compound, symmetry, method, S_vib at 50 K [J/(mol K)], S_vib at 100 K [J/(mol K)], S_vib at 200 K [J/(mol K)], S_vib at 298 K [J/(mol K)], S_vib at 600 K [J/(mol K)], S_vib at 1000 K [J/(mol K)]
ZrTa2N, "P4/nmm, No. 129", r²SCAN, 10.0, 36.4, 82.0, 115.2, 180.0, 229.6